Calculated properties

DFT (r2SCAN) predicts that tetragonal Rb2BaBi2O7 (I4/mmm) has a minimum Bi–O interatomic distance of 2.00 Å, a minimum Rb–O interatomic distance of 2.81 Å and a minimum Ba–O interatomic distance of 2.86 Å.

r2SCAN+rVV10 predicts that monoclinic K2MnNp2Se6 (C2/m) has a minimum Mn–Se interatomic distance of 2.76 Å, a minimum Np–Se interatomic distance of 2.83 Å and a minimum K–Se interatomic distance of 3.28 Å.

DFT (r2SCAN) gives monoclinic Hf2CoRhSb2 (Pm) a minimum Hf–Co interatomic distance of 2.59 Å, a minimum Co–Sb interatomic distance of 2.60 Å, a minimum Hf–Rh interatomic distance of 2.67 Å and a minimum Rh–Sb interatomic distance of 2.68 Å.

DFT (r2SCAN) predicts that monoclinic Sc2ZrNbN4 (P2/m) has a minimum Sc–N interatomic distance of 2.23 Å, a minimum Nb–N interatomic distance of 2.24 Å and a minimum Zr–N interatomic distance of 2.25 Å.

r2SCAN+rVV10 gives rhombohedral RbBe2ScCl8 (R-3) a minimum Be–Cl interatomic distance of 1.93 Å, a minimum Sc–Cl interatomic distance of 2.49 Å and a minimum Rb–Cl interatomic distance of 3.49 Å.

DFT (r2SCAN) predicts that orthorhombic Rb2MoO2F4 (Cmc2_1) has a minimum Mo–O interatomic distance of 1.72 Å, a minimum Mo–F interatomic distance of 1.90 Å and a minimum Rb–F interatomic distance of 2.84 Å.

DFT (r2SCAN) predicts that Sc2Mg2CuAgAu2 (P-4m2) has a minimum Sc–Au interatomic distance of 2.82 Å, a minimum Sc–Cu interatomic distance of 2.82 Å, a minimum Mg–Au interatomic distance of 2.84 Å, a minimum Mg–Cu interatomic distance of 2.84 Å and a minimum Mg–Ag interatomic distance of 2.87 Å.

r2SCAN+rVV10 gives monoclinic C7H6N2S3 (P2_1/c) a minimum H–N interatomic distance of 1.01 Å, a minimum C–H interatomic distance of 1.08 Å, a minimum C–N interatomic distance of 1.38 Å, a closest C–C contact distance of 1.39 Å and a minimum C–S interatomic distance of 1.66 Å.

r2SCAN+rVV10 gives triclinic C14H11Br2Cu2N5 (P-1) a minimum N–H interatomic distance of 1.01 Å, a minimum C–H interatomic distance of 1.08 Å, a minimum C–N interatomic distance of 1.34 Å, a closest C–C contact distance of 1.38 Å, a minimum Cu–N interatomic distance of 1.98 Å and a minimum Cu–Br interatomic distance of 2.43 Å.

DFT (r2SCAN) predicts that cubic LiAlGe (F-43m) has a minimum Al–Ge interatomic distance of 2.58 Å and a minimum Li–Ge interatomic distance of 2.58 Å.

DFT (r2SCAN) predicts that cubic struvite analogue CsMgAsO4·6H2O has a minimum H–O interatomic distance of 0.99 Å, a minimum As–O interatomic distance of 1.69 Å, a minimum Mg–O interatomic distance of 2.07 Å and a minimum Cs–O interatomic distance of 3.63 Å.

r2SCAN+rVV10 predicts that Tl2ZnSiSe4 (I-42m) has a minimum Si–Se interatomic distance of 2.30 Å, a minimum Zn–Se interatomic distance of 2.49 Å and a closest Tl–Tl contact distance of 3.18 Å.